First-principles data

Calculations on SnNiRhLaSb [P4/nmm, no. 129] with PBEsol+DMFT yield an electronic specific heat coefficient of 7.780 mJ/(mol K²).
Calculations on Fe<sub>13</sub>Ge<sub>3</sub> [Pm-3m, no. 221] with r2SCAN yield an E above hull of 31 meV per atom, an energy of cohesion of 4.55 eV atom⁻¹, a N(E<sub>F</sub>) of 0.65 per eV per atom, a bare electronic specific heat coefficient γ of 24.6 mJ/(mol K²) and a ρ of 8.14 g cm⁻³.
Calculations on glassy Ti–Hf–O (21 at.% Ti, 12.3 at.% Hf and 66.7 at.% O) with r²SCAN+rVV10 (remark: a learned potential made the glass) yield a vibrational entropy at 300 K of 2.19 k_B per atom and a vibrational zero-point energy of 72.5 meV per atom.
Calculations on Co<sub>3</sub>Te<sub>4</sub> [Fd-3m, no. 227] with r2SCAN yield an E above hull of 58 meV per atom, an energy of cohesion of 3.41 eV atom⁻¹, a N(E<sub>F</sub>) of 0.25 per eV per atom, a bare electronic specific heat coefficient γ of 4.20 mJ/(mol K²), a ρ of 7.45 g cm⁻³ and a formation energy E<sub>f</sub> calculated with spin–orbit coupling (SOC) of -0.079 eV atom⁻¹.